Calculated properties

Calculations on the cadmium lead sulfide CdPb3S4 (space group Pm-3m) with r²SCAN+rVV10 yield a unit cell volume of 198.4 Å³, a number of atoms in the cell of 8 and a volume per atom of 24.80 Å³.
Calculations on GeTe2Se2S6O18F6 (space group P-1) with HSE06+D3 yield a cell volume of 582.0 Å³ and a number of formula units Z of 1.
Calculations on RhSbP (space group P21/c) with r²SCAN+rVV10 yield a conventional cell volume of 220.2 Å³, a number of formula units Z of 4 and a volume per atom of 18.35 Å³.
With PBEsol, we obtain for the beryllium platinum sulfide BePtS2 (space group P42/mmc) a cell volume V of 129.8 Å³ and a number of formula units Z of 2.